First-principles data

| Crystal | Symmetry | Functional | Birefringence in HSE06 | Refractive index in HSE06 |
|---|---|---|---|---|
| LiC2O2 | I-4 | HSE06, on the structure from r2SCAN, of the electrons alone, at long wavelengths | 0.398 | 1.747 |